Within SCAN, MoVSi2 (Pmmm, #47) is found to have a cell volume V (Z = 1) of 53.79 Å³ and a volume per atom of 13.45 Å³.